formula; space group; functional; result
Li2BaSiTe4; I-42m; PET-MAD-S 1.6 (machine-learned potential); "cell volume 504.9 Å³; number of formula units Z 2"
TiSiC2; P3m1; PET-OMAD-S+D3(BJ) (machine-learned potential); cell volume (Z = 4) 182.0 Å³
Hf2(PO4)2(SO4); Cc; r2SCAN; "cell volume 1030 Å³; number of atoms in the cell 68; volume per atom 15.15 Å³"
V3O5F; P2/m; r²SCAN+U; "cell volume (Z = 2) 184.3 Å³; volume per atom 10.24 Å³"
In2CrTeO8; Cmmm; PET-OMat-S (machine-learned potential); cell volume (24 atoms) 293.4 Å³
Mg2LaHg2; Fmmm; PET-OMat-S (machine-learned potential); cell volume (Z = 4) 514.3 Å³
HgPb2I4; C2/m; HSE06; "cell volume (14 atoms) 795.2 Å³; volume per atom 56.80 Å³"
CuZnO2; P3m1; PBE; "cell volume 48.13 Å³; number of formula units Z 1"
Ir2SnSi; Pmmn; r2SCAN; "cell volume 134.2 Å³; number of formula units Z 2"
C5H13N3O3; P-1; HSE06+D3(BJ); "cell volume 431.6 Å³; number of atoms in the cell 48"
CuNi2Fe3(PO4)6; R3; r²SCAN+U; "cell volume (hexagonal axes) 1275 Å³; number of formula units Z 3"
AgAuSn; F-43m; SevenNet-0 (machine-learned potential); "cell volume 280.6 Å³; number of formula units Z 4"
TaCoIr; Pmmm; MACE-MPA-0 (machine-learned potential); "cell volume (Z = 4) 170.5 Å³; volume per atom 14.21 Å³"
Rh5Zn6Ga; Immm; r2SCAN; "cell volume 324.2 Å³; number of formula units Z 2"
niobium metal (Nb); -; MACE-MPA-0 (machine-learned potential); "cell volume 36.50 Å³; number of atoms in the cell 2; volume per atom 18.25 Å³"
MoPd; Pmma; LDA; cell volume (Z = 2) 57.41 Å³
PbAl2ZrO6; I-42m; SevenNet-l3i5 (machine-learned potential); cell volume (Z = 2) 211.9 Å³
Mg2Cd4ZnSe7; R3m; PBEsol; "cell volume (hexagonal axes) 1121 Å³; number of atoms in the cell 42"
Sr5Ga3TiNb3O18; P3; r2SCAN; cell volume (30 atoms) 369.6 Å³
BaCuHfO4; I4mm; PBEsol; "cell volume (Z = 2) 184.0 Å³; volume per atom 13.15 Å³"
Cu2TiO3; P63/mmc; HSE06; cell volume (36 atoms) 927.0 Å³
Ba5BiPO2; Cm; mBEEF; "cell volume 593.3 Å³; number of atoms in the cell 18"
Mg4IrPtIn2; P-6m2; r²SCAN+SOC; "cell volume 155.0 Å³; number of formula units Z 1"
Au3Ag2In; P-6m2; HSE12s; "cell volume (6 atoms) 111.8 Å³; volume per atom 18.63 Å³"